1. MnS2 [R-3m], sheet, 3 layers: rev-vdW-DF2 cleaving energy 0.36 J/m2
2. AlCl3 [R-3], sheet, 4 layers: HSE06+D3 cleaving energy 0.15 J/m2
3. ScSe2 [P-1], two-dimensional crystal, 1-layer: PET-OMAD-S+D3(BJ) (machine-learned potential) cleaving energy 0.78 J/m2
4. ZrSnS2Te2 [Pm], sheet, 2 layers: r2SCAN+D3(BJ) (remark: doubtful) cleaving energy 0.34 J/m2
5. PbCdSn2S4 [Pm], sheet, 1 layer: rVV10 cleaving energy 0.62 J/m2
6. TaSn3S2Se6 [P2/m], sheet, 2 layers: r2SCAN+D3(BJ) cleaving energy 0.32 J/m2
7. Hf2ZrTiSe8 [P2], two-dimensional crystal, 2-layer slab: r2SCAN+D3(BJ) cleaving energy 0.37 J/m2
8. InPbClI2 [Cmcm], sheet, 2 layers: rVV10 cleaving energy 0.47 J/m2
9. GaSF [P3m1], two-dimensional crystal, 4-layer slab: rVV10 cleaving energy 1.10 J/m2
10. TaMoS2Se2 [P2/m], two-dimensional crystal, 3-layer slab: r2SCAN+D3(BJ) cleaving energy 0.47 J/m2
11. SnGeS2Se2 [P2_1/m], two-dimensional crystal, 3-layer slab: r2SCAN+rVV10 cleaving energy 0.30 J/m2
12. InGaSeTe [P63mc], sheet, 2 layers: rVV10 cleaving energy 0.34 J/m2